DFT results

NaIn4F12 in I4/mmm was studied in DFT (r2SCAN), where its heat of formation equals -2.7 eV/atom. Within r2SCAN+SOC, TaTi₃Mo₂Pt₂ in I4mm (remark: doubtful: it includes the strain energy of another functional's geometry) is found to have a heat of formation of -0.6 eV/atom. Within DFT (r2SCAN), ThPd4 in Imma is found to have a heat of formation of -0.8 eV/atom. Ba₂SrPuO₆ in P2₁/c was studied in DFT (r2SCAN), where its heat of formation equals -3.1 eV/atom. Measurements on Ba2SrPuO6 (phase not stated) find a formation enthalpy of -3023.3 kJ/mol (single crystal, 298.15 K). KCuP3O9 in P1 was studied in r2SCAN+U, where its heat of formation equals -2.3 eV/atom. Within DFT (r2SCAN), WTc₂Se₄ in P1 is found to have a heat of formation of -0.6 eV/atom. SrAl₂Ge₂ in P3̄m1 was studied in DFT (r2SCAN), where its heat of formation equals -0.5 eV/atom. Within r2SCAN+rVV10, Zn₂SnSiN₄ in P2₁ is found to have a heat of formation of -0.6 eV/atom. Within r2SCAN+rVV10, CeH₂Cl in P3̄m1 is found to have a heat of formation of -1.4 eV/atom. Within r2SCAN+rVV10, Ce₄C₂IBr₄ in C2/m is found to have a heat of formation of -1.5 eV/atom. Within r2SCAN+rVV10, Rb₂ZrCl₄F₂ in C2/m is found to have a heat of formation of -2.8 eV/atom. Within DFT (r2SCAN), CaRu₄P₃ in P4/mmm is found to have a heat of formation of -0.8 eV/atom. Mg₅Ag₃ in Cmmm was studied in MACE-MPA-0 (machine-learned potential), where its heat of formation equals -0.2 eV/atom. Mg₄ZnO₅ in I4/m was studied in DFT-PBEsol, where its heat of formation equals -2.5 eV/atom. Within r2SCAN+D3(BJ), LuYAsSb in R3m is found to have a heat of formation of -1.5 eV/atom. Cd₂Zn₂S₃Se in P3m1 was studied in PET-OMat-S (machine-learned potential), where its heat of formation equals -0.7 eV/atom. LaZrNO2 in Pmma was studied in DFT-PBEsol, where its heat of formation equals -2.8 eV/atom. Pd₂PtCuHg₂ in P3m1 was studied in DFT (r2SCAN), where its heat of formation equals -0.1 eV/atom. EuHg₂ in P6/mmm was studied in DFT (r2SCAN) (remark: doubtful: it includes the strain energy of another functional's geometry), where its heat of formation equals -0.5 eV/atom. Within r2SCAN+rVV10, LiAg₃Si₂O₆ in C2/m is found to have a heat of formation of -1.9 eV/atom. Within r2SCAN+rVV10, Hg₂GeSe in Pmn2₁ is found to have a heat of formation of -0.1 eV/atom. CrPtGa in Cm was studied in DFT (r2SCAN), where its heat of formation equals -0.4 eV/atom. Within DFT-PBEsol, Au₂AlGaS₄ in I4̄ is found to have a heat of formation of -0.5 eV/atom. Within DFT (r2SCAN), La₂CrIr₃As₄ in P4̄m2 is found to have a heat of formation of -0.9 eV/atom.